First-principles data

Ti<sub>4</sub>GeN<sub>2</sub> [Cmcm, orthorhombic], substitutional In impurity at the Ge site, site fraction 1/6 by r2SCAN meta-GGA -> density of states within about 0.4 eV of the Fermi level 0.477 states/eV per atom
CaTi(PO<sub>4</sub>)<sub>2</sub> [C2/m, monoclinic], conduction-band electrons by HSE06 with spin–orbit coupling -> Seebeck coefficient at 300 K (doping 1e+18 per cm³) -730 μV/K, Seebeck coefficient at 300 K (doping 1e+19 per cm³) -532 μV/K, Seebeck coefficient at 300 K (doping 1e+20 per cm³) -335 μV/K, Seebeck coefficient at 300 K (doping 1e+21 per cm³) -142 μV/K
LuFe<sub>2</sub>SiC [Cmcm, orthorhombic] by r2SCAN meta-GGA -> density 8.35 g/cm³, energy above competing phases -21 meV/atom, cohesive energy 5.64 eV/atom, states at Fermi level 0.33 per eV per atom
lanthanum(III) selenite [Pnma, orthorhombic] by r2SCAN with HSE06 band edges -> p type limit above valence band 1.14 eV, n type limit below conduction band 1.56 eV
Zr<sub>2</sub>Pd<sub>3</sub>Ag [P4mm, tetragonal] by r2SCAN meta-GGA -> resistivity from phonons at 300 K (in the basal plane) 8.382 μΩ cm, resistivity from phonons at 300 K (along c) 12.51 μΩ cm, electron-phonon coupling constant λ 0.139, electrons' mean free path at 300 K 20.96 nm
FeTiTaO<sub>6</sub> [P4<sub>2</sub>nm, tetragonal] by r2SCAN+U -> sizes of spin moments (with spin-orbit coupling, Fe) 4.02 μB
CeIBrF [R3m, rhombohedral] by r2SCAN+rVV10 -> sizes of spin moments (with spin-orbit coupling, Ce) 0.95 μB
Nb3O7F [Cmmm] by r2SCAN shifted to the HSE06 gap -> refractive index at long wavelengths 2.23, electronic permittivity 4.98, refractive index at 589 nm 2.35, birefringence at long wavelengths 0.070, birefringence at 589 nm 0.127, onset of direct absorption at 1 per μm 3.43 eV